crystal & symmetry & functional & result \\
\hline
MnCuBr$_{6}$ & #12 & r2SCAN+U+rVV10 & magnitude of e²qQ/h at the Mn site 18.0 MHz; frequency of the uppermost Mn NQR line 5.40 MHz \\
NpSr$_{2}$K$_{2}$O$_{6}$ & #12 & r2SCAN+U & magnitude of e²qQ/h at the Sr site 64.5 MHz; frequency of the uppermost Sr NQR line 10.7 MHz \\
Fe$_{2}$CaAsN & #63 & DFT-r2SCAN & magnitude of e²qQ/h at the N site 0.768 MHz; frequency of the uppermost N NQR line 0.583 MHz \\
Zn$_{5}$CuTi$_{2}$ & #139 & DFT-r2SCAN & magnitude of e²qQ/h at the Cu site 0.562 MHz; frequency of the uppermost Cu NQR line 0.281 MHz \\
C$_{12}$H$_{12}$N$_{2}$O$_{4}$S$_{2}$ & #15 & r2SCAN+rVV10 & magnitude of e²qQ/h at the S site 35.0 MHz; frequency of the uppermost S NQR line 19.0 MHz \\
Sr2GdMoO6 & P21/c & r2SCAN+U & magnitude of e²qQ/h at the Gd site 236 MHz; frequency of the uppermost Gd NQR line 123 MHz; main component V$_{zz}$ of the EFG tensor at Mo 7.83 ×10²¹ V/m²; quadrupole asymmetry parameter for molybdenum 0.32; magnitude of e²qQ/h at the Mo site 4.16 MHz; frequency of the uppermost Mo NQR line 1.23 MHz \\
AlGaCu$_{4}$TiSc & #123 & DFT-r2SCAN & magnitude of e²qQ/h at the Al site 0.409 MHz; frequency of the uppermost Al NQR line 0.123 MHz \\
CrMnO$_{4}$ & #14 & r2SCAN+U & magnitude of e²qQ/h at the Cr site 5.86 MHz; frequency of the uppermost Cr NQR line 3.06 MHz \\
In$_{2}$Ir$_{2}$Ba & #139 & DFT-r2SCAN & magnitude of e²qQ/h at the In site 16.7 MHz; frequency of the uppermost In NQR line 2.78 MHz \\
GaIr$_{2}$SrGe & #129 & DFT-r2SCAN & magnitude of e²qQ/h at the Ga site 5.13 MHz; frequency of the uppermost Ga NQR line 2.56 MHz; main component V$_{zz}$ of the EFG tensor at Ge -4.12 ×10²¹ V/m²; quadrupole asymmetry parameter for germanium 0.00; magnitude of e²qQ/h at the Ge site 19.5 MHz; frequency of the uppermost Ge NQR line 3.26 MHz \\
CoKBr$_{2}$F & #11 & r2SCAN+U+rVV10 & magnitude of e²qQ/h at the Co site 87.8 MHz; frequency of the uppermost Co NQR line 18.1 MHz; main component V$_{zz}$ of the EFG tensor at F 6.97 ×10²¹ V/m²; quadrupole asymmetry parameter for fluorine 0.55 \\
ZnHfN2 & I-42d & DFT-r2SCAN & magnitude of e²qQ/h at the Hf site 595 MHz; frequency of the uppermost Hf NQR line 127 MHz; main component V$_{zz}$ of the EFG tensor at N -3.20 ×10²¹ V/m²; quadrupole asymmetry parameter for nitrogen 0.69; magnitude of e²qQ/h at the N site 1.58 MHz; frequency of the uppermost N NQR line 1.46 MHz \\
ZrGeAs & #62 & DFT-r2SCAN & magnitude of e²qQ/h at the Ge site 85.4 MHz; frequency of the uppermost Ge NQR line 14.2 MHz; main component V$_{zz}$ of the EFG tensor at As 10.4 ×10²¹ V/m²; quadrupole asymmetry parameter for arsenic 0.88; magnitude of e²qQ/h at the As site 78.0 MHz; frequency of the uppermost As NQR line 43.7 MHz \\
C$_{12}$H$_{14}$ClNO$_{2}$S & #2 & r2SCAN+rVV10 & magnitude of e²qQ/h at the S site 32.9 MHz; frequency of the uppermost S NQR line 18.8 MHz; main component V$_{zz}$ of the EFG tensor at Cl 34.1 ×10²¹ V/m²; quadrupole asymmetry parameter for chlorine 0.11; magnitude of e²qQ/h at the Cl site 67.3 MHz; frequency of the uppermost Cl NQR line 33.7 MHz \\
C12H12Cl4N2O2Pu & P-1 & r2SCAN+rVV10 & magnitude of e²qQ/h at the O site 1.43 MHz; frequency of the uppermost O NQR line 0.428 MHz \\
LaSc2O2N & P-3m1 & DFT-r2SCAN & magnitude of e²qQ/h at the Sc site 5.86 MHz; frequency of the uppermost Sc NQR line 1.26 MHz; main component V$_{zz}$ of the EFG tensor at O -0.23 ×10²¹ V/m²; quadrupole asymmetry parameter for oxygen 0.00; magnitude of e²qQ/h at the O site 0.141 MHz; frequency of the uppermost O NQR line 0.042 MHz \\
Li6BiSb & R-3m & DFT-r2SCAN & magnitude of e²qQ/h at the Sb site 9.31 MHz; frequency of the uppermost Sb NQR line 2.79 MHz \\
Th$_{2}$KCs$_{3}$Te$_{6}$ & #12 & r2SCAN+rVV10 & magnitude of e²qQ/h at the Th site 820 MHz; frequency of the uppermost Th NQR line 221 MHz \\
RbEuS$_{2}$O$_{8}$ & #15 & DFT-r2SCAN & magnitude of e²qQ/h at the S site 1.04 MHz; frequency of the uppermost S NQR line 0.523 MHz \\
Sr$_{2}$RbCs$_{2}$Br$_{7}$ & #139 & r2SCAN+rVV10 & magnitude of e²qQ/h at the Rb site 1.80 MHz; frequency of the uppermost Rb NQR line 0.899 MHz; main component V$_{zz}$ of the EFG tensor at Sr -1.04 ×10²¹ V/m²; quadrupole asymmetry parameter for strontium 0.00; magnitude of e²qQ/h at the Sr site 7.70 MHz; frequency of the uppermost Sr NQR line 1.28 MHz \\
PdRhRuTa & #47 & DFT-r2SCAN & magnitude of e²qQ/h at the Ru site 44.3 MHz; frequency of the uppermost Ru NQR line 12.7 MHz; main component V$_{zz}$ of the EFG tensor at Rh 3.22 ×10²¹ V/m²; quadrupole asymmetry parameter for rhodium 0.60; main component V$_{zz}$ of the EFG tensor at Pd -2.17 ×10²¹ V/m²; quadrupole asymmetry parameter for palladium 0.83 \\
NbBaS$_{4}$ & #15 & r2SCAN+rVV10 & magnitude of e²qQ/h at the Nb site 101 MHz; frequency of the uppermost Nb NQR line 16.4 MHz \\
BaPt2ZnIn & I-4m2 & DFT-r2SCAN & magnitude of e²qQ/h at the Zn site 3.88 MHz; frequency of the uppermost Zn NQR line 1.16 MHz; main component V$_{zz}$ of the EFG tensor at In -1.63 ×10²¹ V/m²; quadrupole asymmetry parameter for indium 0.00; magnitude of e²qQ/h at the In site 30.5 MHz; frequency of the uppermost In NQR line 5.09 MHz \\
Zn$_{3}$Pd$_{4}$MgSr$_{2}$ & #115 & DFT-r2SCAN & magnitude of e²qQ/h at the Mg site 2.44 MHz; frequency of the uppermost Mg NQR line 0.731 MHz \\
PdRh$_{3}$Sr$_{2}$Sb$_{4}$ & #115 & DFT-r2SCAN & magnitude of e²qQ/h at the Pd site 55.1 MHz; frequency of the uppermost Pd NQR line 16.5 MHz \\
GaZn$_{2}$PdBa & #123 & DFT-r2SCAN & magnitude of e²qQ/h at the Pd site 14.5 MHz; frequency of the uppermost Pd NQR line 4.36 MHz; main component V$_{zz}$ of the EFG tensor at Zn -12.1 ×10²¹ V/m²; quadrupole asymmetry parameter for zinc 0.06; magnitude of e²qQ/h at the Zn site 35.6 MHz; frequency of the uppermost Zn NQR line 10.7 MHz \\
AlCoLa & #12 & DFT-r2SCAN & magnitude of e²qQ/h at the Co site 104 MHz; frequency of the uppermost Co NQR line 22.1 MHz; main component V$_{zz}$ of the EFG tensor at Al 2.81 ×10²¹ V/m²; quadrupole asymmetry parameter for aluminum 0.92; magnitude of e²qQ/h at the Al site 9.95 MHz; frequency of the uppermost Al NQR line 2.67 MHz \\
BaPtPuO6 & P-31c & DFT-r2SCAN & magnitude of e²qQ/h at the O site 6.67 MHz; frequency of the uppermost O NQR line 1.89 MHz \\
AlZnAu$_{6}$Mg$_{2}$ & #2 & DFT-r2SCAN & magnitude of e²qQ/h at the Zn site 15.0 MHz; frequency of the uppermost Zn NQR line 4.10 MHz; main component V$_{zz}$ of the EFG tensor at Al 2.11 ×10²¹ V/m²; quadrupole asymmetry parameter for aluminum 0.83; magnitude of e²qQ/h at the Al site 7.48 MHz; frequency of the uppermost Al NQR line 2.04 MHz \\
Ti$_{3}$CrTe$_{8}$ & #166 & r2SCAN+rVV10 & magnitude of e²qQ/h at the Ti site 16.7 MHz; frequency of the uppermost Ti NQR line 3.59 MHz \\
NiLaSb$_{2}$ & #139 & DFT-r2SCAN & magnitude of e²qQ/h at the Ni site 2.13 MHz; frequency of the uppermost Ni NQR line 1.06 MHz \\
V2AlB6 & P6/mmm & DFT-r2SCAN & magnitude of e²qQ/h at the Al site 1.39 MHz; frequency of the uppermost Al NQR line 0.418 MHz; main component V$_{zz}$ of the EFG tensor at B 0.61 ×10²¹ V/m²; quadrupole asymmetry parameter for boron 0.15; magnitude of e²qQ/h at the B site 0.603 MHz; frequency of the uppermost B NQR line 0.302 MHz \\